Computed values

RbScTe2 (rubidium scandium telluride) [R-3m, No. 166], (11-20) surface plane, thickness t = 6.4 Å by r2SCAN+D3(BJ)-ATM => E_surf 0.53 J/m2
Pb2CdS3 (lead cadmium sulfide) [Cmcm, No. 63] by PBEsol => electron band mass 0.90 m_0
Na4Cd2Bi2O (sodium cadmium bismuth oxide) [I4/mmm, No. 139], (1 0 1) surface plane by r2SCAN+rVV10 (remark: may be polar) => E_surf 0.57 J/m2
InGa2Sb3 (indium gallium antimonide) [Cc, No. 9], conduction electrons by r2SCAN + SOC (remark: The undoped crystal's own electrons and holes change the coefficient by 10 μV/K or more up to 10¹⁸ per cm³ at 600 K and up to 10¹⁹ at 900 K, and the second set's often at heavier doping and lower temperature too. Those values hang on the gap, and on giving electrons and holes the same relaxation time. r2SCAN usually makes a gap too narrow. HSE06 gives these bands a gap of 0.40 eV) => thermopower at 300 K for a doping level of 1e+18 cm⁻³ -68 μV K⁻¹, thermopower at 300 K for a doping level of 1e+19 cm⁻³ -83 μV K⁻¹, thermopower at 300 K for a doping level of 1e+20 cm⁻³ -84 μV K⁻¹
osarsite (OsAsS) by r²SCAN => dNN(Os–S) 2.32 Å, dNN(As–S) 2.41 Å
amorphous Zr0.1818Al0.1818O0.6364, N interstitial, mean across sites by HSE06 (remark: this method missed its lab check; a learned potential made the glass; only 2 of 6 sites gave a value) => vertical charge transition level above the VBM, charge +1 to 0 4.43 eV, energy separation from the vertical +1 → 0 level up to the conduction band edge 0.77 eV
Pt3Zn intermetallic [P4/mmm, No. 123] by r²SCAN => near-Fermi-level density of states (DOS, window half-width ≈ 0.2 eV) 0.872 states/eV per atom, average Fermi velocity 4.414 10⁵ m/s, unscreened plasma energy averaged over polarisation directions 6.950 eV, unscreened plasma energy in the basal plane 7.707 eV, Drude plasma energy ħω_p along the c axis 5.112 eV, direction-averaged ρλ 7.333 10⁻¹⁶ Ω m²
double perovskite Ba2ScTaO6 [Fm-3m, No. 225] by r²SCAN => mean Bader atomic volume of barium 21.6 Å^3, mean Bader atomic volume of scandium 8.3 Å^3, mean Bader atomic volume of tantalum 8.9 Å^3, mean Bader atomic volume of oxygen 13.2 Å^3
SrLu2O4 (strontium lutetium oxide) [Pnma, No. 62] by r²SCAN => pressure coefficient of the band gap dE_g/dP -12.9 meV/GPa, calculated volume deformation potential of the band gap aV 1.72 eV, calculated rate of change of the minimum vertical gap with the natural logarithm of volume 1.72 eV, bulk modulus (K) 134 GPa
Sc4AsSe2 [Cmcm] by r²SCAN => reflectance dip wavelength 410 nm, reflectivity at the dip 25 %
Sb3GaSe4Te2 [Cm, No. 8] by LDA (remark: doubtful: the gap is so narrow that the bands may be inverted) => electron band mass 0.30 m_0
monoclinic HfO2 [P21/c, No. 14], Ta incorporated on the Hf sublattice adjacent to Ca incorporated on the Hf sublattice by r²SCAN => metastable (1-/0) defect level above the top of the valence band 0.07 eV